First-principles data

According to MACE-MPA-0+D3(BJ) (machine-learned potential), CaZn<sub>2</sub>TeO<sub>6</sub> (space group R3) (remark: without LO-TO splitting) has a highest optical phonon frequency at Γ of 684 cm⁻¹.